{"compound": "orthorhombic Nd2S3", "space_group": "No. 62", "method": "DFT-r2SCAN", "rms atomic displacement of neodymium per Cartesian direction at 0 K [Å]": 0.035, "rms atomic displacement of sulfur per Cartesian direction at 0 K [Å]": 0.051}
{"compound": "tetragonal HfPd5In2", "space_group": "No. 139", "method": "DFT-r2SCAN", "reflectance (λ = 450 nm) [%]": 60, "reflectance (λ = 550 nm) [%]": 54, "reflectance (λ = 633 nm) [%]": 50, "reflectance (λ = 650 nm) [%]": 50}
{"compound": "Ti0.8Y0.2O1.9/InGaP2 interface", "method": "r2SCAN with hybrid band edges", "remark": "a learned potential made the glass; this method failed its lab check", "hole barrier height [eV]": 2.365}
{"compound": "monoclinic Ti2TaTe6", "space_group": "No. 12", "method": "r2SCAN+rVV10", "imaginary part of the interband dielectric function at 0.5 eV": 27, "imaginary part of the interband dielectric function at 0.75 eV": 23, "imaginary part of the interband dielectric function at 1 eV": 20, "imaginary part of the interband dielectric function at 1.25 eV": 15, "imaginary part of the interband dielectric function at 1.5 eV": 10, "imaginary part of the interband dielectric function at 2 eV": 6.3}
{"compound": "hexagonal SrHOBr", "space_group": "No. 186", "method": "SevenNet-0 (machine-learned potential)", "lowest zone-center optical phonon frequency (negative if imaginary) [cm⁻¹]": 33.87}
{"compound": "tetragonal CoNi9Sb2", "space_group": "No. 123", "method": "DFT-r2SCAN", "absolute value of eQV_zz/h at the antimony nucleus [MHz]": 29.6, "highest nuclear quadrupole resonance frequency of antimony [MHz]": 8.89}
{"compound": "X1-Lu2SiO5", "system": "silicon self-interstitial (Si_i), in the growth that favours it most", "method": "r2SCAN with HSE06 band edges", "energy of formation for net charge -2 with the electron chemical potential at the VBM [eV]": 15.46}
{"compound": "orthorhombic NbMnCoPt", "space_group": "No. 47", "method": "DFT-r2SCAN", "ρλ figure of merit along the worst transport axis [×10⁻¹⁶ Ω m²]": 16.4, "degree of spin polarization of the current [%]": -62}
{"compound": "Tl2SrO4", "space_group": "Pnma", "system": "at 300 K", "method": "DFT-r2SCAN", "phononic part of the thermal conductivity [W m⁻¹ K⁻¹]": 2.5, "κ_L (isotopically pure) [W m⁻¹ K⁻¹]": 2.5, "lattice thermal conductivity at a crystallite size of 100 nm [W m⁻¹ K⁻¹]": 2.1, "thermal diffusivity of the lattice [mm²/s]": 1.0, "C_V [MJ/(m³ K)]": 2.48, "heat-capacity-weighted anharmonic phonon linewidth as a percentage of frequency": 4.3}
{"compound": "monoclinic Pb2SiSe4", "space_group": "No. 14", "method": "r2SCAN+rVV10 shifted to the HSE06 gap", "long-wavelength index of refraction": 2.92, "high-frequency dielectric constant": 8.52, "refractive index n (λ = 589 nm)": 3.30, "optical anisotropy Δn in the long-wavelength limit": 0.092, "optical anisotropy Δn (589 nm)": 0.124, "direct optical absorption onset E_onset at 1 μm⁻¹ [eV]": 2.50}
{"compound": "trigonal ScCu2As2", "space_group": "No. 164", "method": "DFT-r2SCAN", "bulk modulus K [GPa]": 103}
{"compound": "In0.75Zn0.19Sn0.06O1.43 glass", "method": "r2SCAN+rVV10", "remark": "a learned potential made the glass", "mass density (ρ) [g/cm3]": 6.71}
{"compound": "tetragonal MnFeIrSi", "space_group": "No. 129", "method": "DFT-r2SCAN", "cell volume per atom [A^3/atom]": 12.2}
{"compound": "CdZnO2", "space_group": "Pna21", "method": "r2SCAN + spin-orbit coupling", "spin-splitting energy ΔE (VB) [meV]": 0.00, "spin-splitting parameter α of the valence band [eV Å]": 0.08, "conduction-electron spin splitting [meV]": 0.00}
{"compound": "trigonal Ca6Sn2O", "space_group": "No. 164", "method": "DFT-r2SCAN", "heat of formation [eV/atom]": -1.20}
{"compound": "trigonal AlS3O9Cl3", "space_group": "No. 147", "method": "DFT-HSE06", "theoretical bandgap [eV]": 6.28}
{"compound": "Y3Ru2In", "space_group": "P4/mmm", "system": "-2% biaxial strain in the (110) plane", "method": "DFT-r2SCAN", "remark": "without LO-TO splitting", "highest Γ-point phonon frequency [cm⁻¹]": 222}
{"compound": "half-Heusler LiZnAs", "space_group": "F-43m", "system": "electrons", "method": "r2SCAN + spin-orbit coupling", "maximum S²σ/τ at 300 K for abs(S) ≥ 100 μV/K [×10¹⁰ W/(m K² s)]": 1.2, "maximum S²σ/τ at 600 K for abs(S) ≥ 100 μV/K [×10¹⁰ W/(m K² s)]": 22}
{"compound": "CuIn3As2S2", "space_group": "P-4m2", "method": "DFT-PBEsol", "calculated density [g/cm3]": 5.314, "avg. NN distance r_NN [Å]": 2.481, "a-axis lattice constant [Å]": 4.148, "c lattice constant [Å]": 11.30, "mean bond length between the Cu site and its 4 nearest neighbours [Å]": 2.334}
{"compound": "monoclinic CaV2(HPO4)(PO4)2", "space_group": "No. 14", "method": "r2SCAN+U", "separation of the two highest valence bands in the VBM spin channel [eV]": 0.00}
{"compound": "monoclinic Li3TbDy2Se6", "space_group": "No. 12", "method": "DFT-r2SCAN", "splitting of the top two valence bands [eV]": 0.02}
{"compound": "rhombohedral Ni3AgZn4", "space_group": "No. 166", "method": "DFT-r2SCAN", "heat of formation [eV/atom]": -0.14}
{"compound": "rhombohedral KRhSe2", "space_group": "No. 160", "method": "PET-OMat-S (machine-learned potential)", "heat of formation [eV/atom]": -0.71}
{"compound": "MgAu2", "space_group": "C2/m", "method": "DFT-r2SCAN", "minimum Mg–Au interatomic distance [Å]": 2.79, "closest Au–Au contact distance [Å]": 2.84}
{"compound": "YAg2Al2", "space_group": "P4/nmm", "method": "DFT-r2SCAN", "electronic density of states at the Fermi level N(E_F) [per eV per atom]": 0.46}
{"compound": "La2GeSi", "space_group": "Cmc21", "method": "DFT-r2SCAN", "ħω_p (intraband, unscreened) [eV]": 2.95, "smallest eigenvalue of the unscreened plasma frequency tensor [eV]": 2.51, "lowest-energy plasmon [eV]": 13.16, "solar absorptance α_s (opaque) [%]": 52, "visible light transmission (VLT) through a 10 nm film [%]": 30, "hyperbolic bandwidth [eV]": 0.00}
{"compound": "Chevrel-phase PuMo6Se8", "method": "DFT-r2SCAN", "Pu 6d PDOS per atom integrated over occupied states": 1.9, "Pu 5f PDOS per atom integrated over occupied states": 5.4, "DOS-weighted average of E − E_F over occupied Pu 5f states [eV]": -1.10, "Mo 4d PDOS per atom integrated over occupied states": 5.2, "DOS-weighted average of E − E_F over occupied Mo 4d states [eV]": -2.46, "Se 4p PDOS per atom integrated over occupied states": 4.4}
{"compound": "orthorhombic CaMg14Cu", "space_group": "No. 38", "method": "DFT-r2SCAN", "Cu 3d PDOS per atom integrated over occupied states": 9.9, "DOS-weighted average of E − E_F over occupied Cu 3d states [eV]": -2.82}
{"compound": "monoclinic BaBiO3", "space_group": "No. 12", "system": "+1.5% uniaxial strain along [001]", "method": "DFT-HSE06", "theoretical bandgap [eV]": 0.97}
{"compound": "monoclinic Sr2CaPuO6", "space_group": "No. 14", "method": "DFT-HSE06", "theoretical E_g^dir [eV]": 2.69}
{"compound": "orthorhombic ZnNiPtO4", "space_group": "No. 74", "system": "at 600 K", "method": "r2SCAN+U", "a-axis lattice thermal conductivity [W m⁻¹ K⁻¹]": 12, "b-axis lattice thermal conductivity [W m⁻¹ K⁻¹]": 21, "phonon thermal conductivity parallel to c [W m⁻¹ K⁻¹]": 14}
{"compound": "Zn2HgIn3P3S3", "space_group": "Cm", "method": "DFT-PBEsol", "harmonic average of the effective mass of holes over crystal directions [m0]": 0.171, "ΔH_mix relative to HgInPS (R3m) and ZnInPS (R3m) [meV/atom]": -5.407}